Simulation summary

## Fe2RuAl3 (space group P4/mmm)
PBEsol+DMFT results
electronic specific-heat coefficient γ: 30.684 mJ/(mol K²)

## TaMoSi (space group Pnma)
PBEsol+DMFT results
electronic specific-heat coefficient γ: 5.871 mJ/(mol K²)